DFT results

Sc6Al2CO [Fm-3m, #225] | DFT (r2SCAN) | plasma frequency: 3.04 eV | root mean square (RMS) electron velocity on the Fermi surface: 3.53 ×10⁵ m/s | ρ0 × λ: 19.3 ×10⁻¹⁶ Ω m²